Simulation summary

Crystal; Symmetry; Functional; Remark; Result
Mg3P2; Pn-3m; DFT-LDA; -; "unit cell volume (Z = 2) 212.9 Å³; volume per atom 21.29 Å³"
M′-type NdTaO4; -; r²SCAN; -; cell volume (Z = 2) 158.9 Å³
WMoN2; Pmm2; r²SCAN; -; "volume of the unit cell 81.09 Å³; number of formula units Z 2"
Ta2NbV3Mn6; Cmmm; SG4; -; unit cell volume (24 atoms) 305.7 Å³
Pt2AgNiSi4; Pm; MACE-MPA-0 (machine-learned potential); -; unit cell volume (Z = 1) 118.6 Å³
Tl2MnSnTe4; I-42m; MACE-MPA-0 (machine-learned potential); not the ground state; "unit-cell volume 549.1 Å³; number of formula units Z 2"
CaLaO(BO3); P-62c; PBE0; -; conventional cell volume (42 atoms) 565.3 Å³
C4H11NO2S; Pmn21; r2SCAN+D3(BJ); -; "conventional cell volume 321.0 Å³; number of formula units Z 2; volume per atom 8.447 Å³"
GaAl2As2Sb; P3m1; GGA-PBEsol; -; volume of the conventional unit cell (Z = 1) 149.4 Å³
InAlI4; I-4; HSE; -; "unit-cell volume 617.4 Å³; number of atoms in the cell 12; volume per atom 51.45 Å³"
ScAuSn; P63mc; PET-MAD-S 1.6 (machine-learned potential); -; unit cell volume (Z = 2) 128.6 Å³
ordered K0.5Rb2.5AuBr2; C2/m; r²SCAN; -; "volume of the unit cell (24 atoms) 981.5 Å³; volume per atom 40.90 Å³"
Ta4CoFe3; P4/mmm; HSE; -; unit cell volume (8 atoms) 118.5 Å³
Cs3TaTe4; R3c; GGA-PBE; -; "volume of the conventional unit cell (hexagonal axes) 2410 Å³; number of formula units Z 6; volume per atom 50.21 Å³"
Ag2HgSiTe2Se2; C2; HSE06+D3; -; "cell volume V 429.6 Å³; number of formula units Z 2; volume per atom 26.85 Å³"
Sr2PbB3P3O15; C2; r²SCAN; -; "volume of the unit cell 561.7 Å³; number of formula units Z 2"
Ti3RhCo4Ir4; P2/m; GGA-PBEsol; -; conventional cell volume (Z = 1) 153.0 Å³
AlYAg2; Fm-3m; OFR2; -; volume of the conventional unit cell (Z = 4) 307.1 Å³
PtCoO2 delafossite; -; optB88-vdW; -; unit cell volume (hexagonal axes, Z = 3) 126.0 Å³
Cs2KMoBr6; Fm-3m; GGA-PBEsol; -; volume of the unit cell (Z = 4) 1427 Å³
MoVS4; C2/m; rev-vdW-DF2; -; unit cell volume (Z = 4) 416.3 Å³
BaSrTa2O6; P4/mmm; r2SCAN+rVV10; -; "unit cell volume 132.9 Å³; number of formula units Z 1"
Ga2AlAs2P; P3m1; HSE; -; "volume of the unit cell (Z = 2) 263.8 Å³; volume per atom 21.98 Å³"
Ca2HgBr6; C2/m; r2SCAN+rVV10; -; "unit-cell volume 561.4 Å³; number of formula units Z 2; volume per atom 31.19 Å³"
Y4NO3; Pm-3m; GGA-PBEsol; -; "unit cell volume 109.0 Å³; number of formula units Z 1; volume per atom 13.63 Å³"
LaInCdTeSe2; Pm; r2SCAN+rVV10; -; "conventional cell volume 390.5 Å³; number of formula units Z 2; volume per atom 32.54 Å³"
CaYTeSe; Cm; r²SCAN; -; cell volume (Z = 2) 220.3 Å³
HfGeSi4N8; I-4; PET-OMat-S (machine-learned potential); -; "cell volume V (28 atoms) 307.0 Å³; volume per atom 10.96 Å³"
LuSeO3F; P21/m; r²SCAN; -; unit-cell volume (12 atoms) 191.6 Å³
Fe6Sn; C2/m; r²SCAN; -; "conventional cell volume 181.2 Å³; number of formula units Z 2"
TlSiP; R3m; r²SCAN; -; cell volume (hexagonal axes, Z = 6) 443.3 Å³
CaPbTi2O6; P4/mmm; GGA-PBE; -; "unit-cell volume (Z = 1) 121.1 Å³; volume per atom 12.11 Å³"